Simulation summary

PbB4O7 in Pmn21, interstitial B, in the growth that favours it most by r²SCAN with HSE06 band edges (remark: further charges may be stable) -> formation energy ΔE_f with the Fermi level at the center of the bandgap 3.21 eV
ZrS₂ in P6₃mc by r²SCAN+rVV10 -> P_s 0.0 μC/cm2, upper limit of the energy barrier to polarisation reversal 4.2 meV/atom, polar double-well depth (upper bound) 4.2 meV/atom, energy of the nonpolar reference structure relative to the polar phase 4.2 meV/atom
SnBeLi₂ in F4̄3m by DFT (LDA) -> formation energy per atom -0.24 eV atom⁻¹
WO₃ in P4̄2₁m, F on the O site (F_O), site 4e at 0.24 0.74 0.51, in the growth that favours it most by r²SCAN with HSE06 band edges (remark: further charges may be stable; The perfect crystal gains by a distortion that a defect or a carrier set off in another calculation, so it is probably unstable at 0 K, and these numbers are for the undistorted form; Its formation energy is below zero at every Fermi level, so either the crystal takes up this defect in bulk, or a competing phase that would limit it isn't listed) -> energy of formation for net charge +1 with the electron chemical potential at the VBM -2.53 eV
Ru5Al6 in Immm by DFT (r2SCAN) -> Ru 4d projected DOS at the Fermi level (states/eV per Ru atom) 1.08, Al 3p projected DOS at the Fermi level (states/eV per Al atom) 0.18
C₁₂H₁₆CuN₂O₈ in P1̄ by r²SCAN+rVV10 -> effective density of states for holes at T = 300 K 6e+20 per cm³, spacing between the uppermost valence band and the next one of like spin 0.81 eV, energy separation between the spin-up and spin-down valence-band maxima 0.19 eV
C₁₂H₁₂CoN₄O₄ in C2/c by r²SCAN+rVV10 -> ⟨q_Bader⟩(Co) 1.38 e, ⟨q_Bader⟩(C) 0.54 e, ⟨q_Bader⟩(H) 0.21 e
Pd₃Fr₂Te₄ in Fmmm by r²SCAN+rVV10 -> n(Pd 4d) per atom summed over filled states 9.3, normalized first moment of the occupied Pd 4d projected density of states about the VBM -2.66 eV, n(Te 5s) per atom summed over filled states 1.8, normalized first moment of the occupied Te 5s projected density of states about the VBM -11.24 eV, n(Te 5p) per atom summed over filled states 4.5, normalized first moment of the occupied Te 5p projected density of states about the VBM -2.61 eV
InZn₂Pd₉ in P4/mmm by DFT (r2SCAN) -> formation energy per atom -0.36 eV atom⁻¹
P63/mmc Zr(0001) on Pnma LaRhO3(110) by r²SCAN+rVV10 (remark: this method failed a lab check: work of separation) -> work of interfacial separation 5.28 J/m²
C8H22I6N2 in P-1 by r²SCAN+rVV10 -> minimum H–N interatomic distance 1.03 angstrom, minimum C–H interatomic distance 1.09 angstrom, minimum H–I interatomic distance 2.60 angstrom, minimum I–I interatomic distance 2.83 angstrom
LiTl3Zr3S8 in R-3m by DFT (r2SCAN) -> average volume per atom 24.4 A^3/atom
Ca5P8 in C2/m, holes by HSE06 + SOC -> thermopower at 600 K for a doping level of 1e+18 cm⁻³ 639 μV K⁻¹, thermopower at 600 K for a doping level of 1e+19 cm⁻³ 441 μV K⁻¹, thermopower at 600 K for a doping level of 1e+20 cm⁻³ 250 μV K⁻¹, thermopower at 600 K for a doping level of 1e+21 cm⁻³ 97 μV K⁻¹
stannite SnZnAg₂S₄, +1.5% biaxial strain in the (001) plane by DFT (r2SCAN) -> lowest optical-branch frequency at the BZ center (negative for an imaginary mode) 45.32 cm-1
RuK₄O₄ in I4/m by DFT (r2SCAN) -> Curie–Weiss θ -15 K
Ta₂MgO₆ in Pbcn, antisite Ta on the Mg sublattice (Ta_Mg) by r²SCAN with HSE06 band edges (remark: further charges may be stable) -> emission FWHM at 300 K for hole capture in charge state +2 0.58 eV
ordered SnS₀.₅Se₁.₅ in P1̄ by r²SCAN+rVV10 (remark: doubtful) -> conduction-band effective mass 0.34 m0
Ru2IrSi3 in P4/mmm, (110) surface, 6.3 Å film by hybrid DFT (HSE06) -> computed VBM–CBM gap 0.00 eV
GaH₂P₃O₁₀ in P2₁/c by DFT (r2SCAN) -> electron DOS mass m_de 0.54 m0, N_c at 300 K 1e+19 per cm³, gap to the next-higher conduction band 0.87 eV, effective hole mass 35 m0, valence-band density-of-states effective mass 20 m0, effective density of states for holes at T = 300 K 2.3e+21 per cm³
NaAg2SbCl6 in R3 by r²SCAN+rVV10 shifted to the HSE06 gap -> ordinary-ray index of refraction at a wavelength of 589 nm 2.09, refractive index at 589 nm for light polarized along c 2.04
CsCl-type CdO by G₀W₀@HSE06 with spin-orbit coupling -> signed inversion gap at the G0W0 level (negative when bands are inverted) 0.73 eV, G₀W₀ margin of the topological class 0.73 eV, lasting inversion energy from one-shot GW 0.73 eV
NbHoSr₂O₆ in P2₁/c by DFT (r2SCAN) -> valence-band separation E_v1 − E_v2 0.00 eV
amorphous Al₂O₃/crystalline Mo₃Zn interface by r²SCAN with HSE06 band edges (remark: a learned potential made the glass; doubtful) -> p-type SBH 4.182 eV
melt-quenched amorphous 71SiO₂–14.8P₂O₅–14.2Al₂O₃ (mol%) by r²SCAN+rVV10 (remark: a learned potential made the glass) -> minimum thermal conductivity at 300 K (Cahill-Pohl model) 1.0 W/(m K), high-temperature amorphous limit of thermal conductivity (Cahill–Pohl) 1.1 W/(m K), longitudinal sound velocity 5.47 km/s, shear-wave velocity V_S 3.34 km/s
ReTe₂ in P1̄ by hybrid DFT (HSE06) -> computed direct gap E_g^dir 1.10 eV, computed fundamental gap including spin–orbit effects 0.80 eV, computed E_g^dir (with SOC) 1.01 eV
ZnBeGe₂As₄ in I4̄2m by DFT (r2SCAN) -> electric field gradient V_zz at Be -0.017 ×10²¹ V/m², Be-site field-gradient asymmetry parameter 0.00, magnitude of the Be quadrupole coupling constant 0.022 MHz, highest Be NQR frequency 0.011 MHz, electric field gradient V_zz at Zn 0.78 ×10²¹ V/m², Zn-site field-gradient asymmetry parameter 0.00
Pt₂SnS₂Se₄ in C2/m by r²SCAN+rVV10 -> length of lattice vector a 13.01 angstrom, cell parameter along the b axis 3.707 angstrom, lattice parameter c 8.449 angstrom
ordered W₀.₂₅Mo₀.₇₅SeS in P3m1 by r²SCAN+rVV10 and r²SCAN -> effective longitudinal optical phonon frequency 38 meV
Zn₄RhZr in F4̄3m by DFT (r2SCAN) -> electric field gradient V_zz at Zr 0.00 ×10²¹ V/m², electric field gradient V_zz at Rh 0.00 ×10²¹ V/m², electric field gradient V_zz at Zn -0.62 ×10²¹ V/m², Zn-site field-gradient asymmetry parameter 0.00, magnitude of the Zn quadrupole coupling constant 1.83 MHz, highest Zn NQR frequency 0.549 MHz
InTl₃At₄ in I4/mmm by r²SCAN+rVV10 -> electric field gradient V_zz at In 0.135 ×10²¹ V/m², In-site field-gradient asymmetry parameter 0.00, magnitude of the In quadrupole coupling constant 2.51 MHz, highest In NQR frequency 0.419 MHz
Cs2LiAlCl6 in P-3m1 by r²SCAN+rVV10 -> valence-band separation E_v1 − E_v2 0.07 eV
VNbF₆ in I4/mmm, +2% biaxial strain in the (110) plane by DFT (r2SCAN) -> highest spin moment of any atom 2.518 μ_B